Calculated properties

Within r²SCAN+rVV10, C15H13Cl2N3O5Pt in P-1 is found to have an energy above hull of 422 meV/atom, a cohesive energy of 4.85 eV/atom, a density of 2.37 g/cm³ and a formation energy with spin-orbit coupling of -0.149 eV/atom. Within r²SCAN+rVV10, Tl2Sn2S5 in C2/c is found to have an energy above hull of 10 meV/atom, a cohesive energy of 3.51 eV/atom, a density of 5.73 g/cm³ and a formation energy with spin-orbit coupling of -0.472 eV/atom. As measured, it has a density of 5.73 g/cm³ (monoclinic, calculated from lattice parameters, X-ray).